formula, space group, functional, volume [Å³/atom]
TaScGe, I4/mmm, r²SCAN, 18.9
Sc2YK3S6, C2/m, r²SCAN, 24.0